Calculated properties

Y$_{4}$SnSiS$_{2}$ [I-4m2, no. 119] by HSE06 → electronic density of states near the Fermi level (within about 0.2 eV) 0.135 states/eV per atom
lanthanum copper cobalt oxide (La$_{2}$CuCoO$_{6}$) [P2$_{1}$/c, no. 14] by r2SCAN+U → hole effective mass along a 0.42 m_0, b-axis hole effective mass 0.44 m_0, out-of-plane hole effective mass (⊥ ab) 8.0 m_0